DFT results

Compound  Space group  Theory  Result
Ga2PSb  C2/m  MACE-MPA-0 (machine-learned potential)  unit cell volume 162.7 Å³; number of formula units Z 2
LiBe2GaS4  I-4  HSE06 hybrid DFT  volume of the conventional unit cell (16 atoms) 266.6 Å³